Nb2Pd [Fmmm, orthorhombic] / rVV10 / cell volume V (Z = 4): 208.7 Å³
KMgP [P4/nmm] / r2SCAN+rVV10 / cell volume V: 147.5 Å³ / number of formula units Z: 2 / volume per atom: 24.58 Å³